According to r2SCAN, with a core hole, LaNi2P2 [I4/mmm] (element: Ni) has a mean Ni 2p3/2 binding energy with a core hole of 852.65 eV and a range of the Ni 2p3/2 binding energies over the sites of 0.00 eV.

At the r2SCAN, with a core hole level, TbCoNiSi6 [Cmcm] (element: Ni) shows a mean Ni 2p3/2 binding energy with a core hole of 854.15 eV and a range of the Ni 2p3/2 binding energies over the sites of 0.00 eV.